Ti3WO8 (P2/m); Meep, on r²SCAN+U with the gap of HSE06; extinction ratio of the wire grid at 248 nm 29.5 dB; transmission of the wire grid at 248 nm 45 %
Pd4As3Se5 (R3); Meep, on r²SCAN+rVV10; extinction ratio of the wire grid at 248 nm 22.3 dB; transmission of the wire grid at 248 nm 44 %
SrLa2Se2S2 (Fdd2); Meep, on r²SCAN with the gap of HSE06; extinction ratio of the wire grid at 248 nm 55.9 dB; transmission of the wire grid at 248 nm 40 %
BaRuO4 (I41/a); Meep, on r²SCAN with the gap of HSE06; extinction ratio of the wire grid at 248 nm 19.2 dB; transmission of the wire grid at 248 nm 52 %
LaNi5Si2 (Immm); Meep, on r²SCAN; extinction ratio of the wire grid at 248 nm 26.3 dB; transmission of the wire grid at 248 nm 44 %
Pd4GeSb (Pnma); Meep, on r²SCAN; extinction ratio of the wire grid at 248 nm 25.3 dB; transmission of the wire grid at 248 nm 44 %
kagome FeSn (P6/mmm); Meep, on r²SCAN; extinction ratio of the wire grid at 248 nm 35.8 dB; transmission of the wire grid at 248 nm 44 %